Simulation summary

compound & space group & functional & CO adsorption energy (HSE06) [eV] \\
\hline
Cu3TaTe4 (110) surface & P-43m, cubic & the study of adsorption in HSE06 (starting from r²SCAN's structures) & -1.18 \\